When Sm3DyN4 (space group #221) is calculated with r2SCAN shifted to the HSE06 gap, the coefficient of direct absorption for 589 nm light is 23 per μm and the ideal solar conversion efficiency of a 0.5 micron thick PV cell without phonon-assisted absorption is 22.1 %.

When Ba2BiAlO6 (space group Fm-3m) is calculated with r2SCAN shifted to the HSE06 gap, the coefficient of direct absorption for 589 nm light is 7.6 per μm and the ideal solar conversion efficiency of a 0.5 micron thick PV cell without phonon-assisted absorption is 21.0 %.